HSE06 hybrid DFT predicts that lanthanum zinc nickel oxide (La2ZnNiO6) in R-3 has a cell volume (hexagonal axes) of 344.1 Å³ and a number of formula units Z of 3. r2SCAN meta-GGA predicts that Ta2VRh in Ama2 has a cell volume of 253.3 Å³ and a number of formula units Z of 4. r2SCAN meta-GGA gives intermetallic V4Pd in Fmmm a cell volume (20 atoms) of 271.2 Å³. DFT (PBEsol) gives InAl5AsSb5 in P3m1 a cell volume of 347.7 Å³ and a number of atoms in the cell of 12. r2SCAN meta-GGA gives strontium magnesium silicide (Sr2MgSi) in P4/nmm a cell volume of 535.2 Å³, a number of atoms in the cell of 16 and a volume per atom of 33.45 Å³. r²SCAN+rVV10 gives rubidium nickel platinum sulfide (Rb2NiPt2S4) in Fmmm a cell volume of 853.6 Å³, a number of formula units Z of 4 and a volume per atom of 23.71 Å³. r2SCAN meta-GGA predicts that intermetallic Mo4Mn in I4/m has a cell volume (10 atoms) of 152.6 Å³ and a volume per atom of 15.26 Å³. PBEsol+D3 gives Na4AuI2Cl in P2/m a cell volume of 213.7 Å³ and a number of atoms in the cell of 8. DFT (PBEsol) gives lead mercury telluride (Pb2Hg3Te5) in I-4m2 a cell volume of 780.9 Å³ and a number of formula units Z of 2. r²SCAN+D3(BJ) gives Sn2TiS2Se4 in P-3m1 a cell volume (Z = 1) of 215.5 Å³. PET-OMat-S (machine-learned potential) predicts that intermetallic MoW6Al in R-3m has a cell volume (hexagonal axes, 24 atoms) of 382.6 Å³. r2SCAN meta-GGA gives Pd4SiGe3 in Pm a cell volume of 126.5 Å³ and a number of formula units Z of 1. r²SCAN+D3(BJ) gives Al2InGaTe2Se2 in Pm a cell volume (16 atoms) of 460.6 Å³. DFT (PBE) predicts that Ca4SiBr4 in P-43m has a cell volume of 324.9 Å³, a number of atoms in the cell of 9 and a volume per atom of 36.10 Å³. PBE0 predicts that BeZn2OTe2 in P63mc has a cell volume (Z = 2) of 254.1 Å³ and a volume per atom of 21.17 Å³. r2SCAN meta-GGA gives C40 TiSi2 in P6222 a cell volume (Z = 3) of 125.8 Å³ and a volume per atom of 13.98 Å³. r2SCAN meta-GGA gives quartz-type beryllium difluoride in P3121 a cell volume of 94.10 Å³ and a number of formula units Z of 3. r²SCANh predicts that LuTaO4 in Pnc2 has a cell volume of 148.6 Å³, a number of formula units Z of 2 and a volume per atom of 12.38 Å³. r2SCAN meta-GGA predicts that intermetallic TbPt2Be2 in I4/mmm has a cell volume of 155.6 Å³ and a number of formula units Z of 2. SCAN gives Nb3MoC2N2 in P3m1 a cell volume (Z = 1) of 85.08 Å³. r2SCAN meta-GGA gives Ag2HgGeSe3Te in Cm a cell volume (16 atoms) of 445.5 Å³ and a volume per atom of 27.85 Å³. DFT (PBEsol) gives intermetallic Fe3Cu2 in P-3m1 a cell volume of 63.59 Å³, a number of atoms in the cell of 5 and a volume per atom of 12.72 Å³. DFT (PBEsol) gives Cu6SeS5 in Cm a cell volume (Z = 2) of 398.3 Å³. r²SCAN+rVV10 predicts that sodium copper manganese oxide (NaCuMn2O6) in P63/mcm has a cell volume (20 atoms) of 235.2 Å³ and a volume per atom of 11.76 Å³. MACE-MPA-0 (machine-learned potential) predicts that titanium monoaluminide in Pmmm has a cell volume (Z = 3) of 99.84 Å³ and a volume per atom of 16.64 Å³. rVV10 predicts that C2H6N4Se2 in P21/c has a cell volume (Z = 2) of 318.4 Å³. r2SCAN meta-GGA predicts that Mg3ZnS3Te in Pm has a cell volume (8 atoms) of 193.0 Å³ and a volume per atom of 24.12 Å³. DFT-LDA gives 3R-tungsten(IV) sulfide a cell volume (hexagonal axes, Z = 3) of 152.0 Å³. HSE06 hybrid DFT predicts that intermetallic Sc4Ag2CuAl in R-3m has a cell volume (hexagonal axes, Z = 3) of 466.0 Å³. AM05 predicts that HfMo2 in Fd-3m has a cell volume of 418.8 Å³ and a number of atoms in the cell of 24. r2SCAN meta-GGA predicts that europium vanadium oxide (Eu3VO6) in Cmc21 has a cell volume (40 atoms) of 608.8 Å³. PET-OMAD-S (machine-learned potential) gives In5Al2P4As3 in R3m a cell volume (hexagonal axes, Z = 3) of 1052 Å³.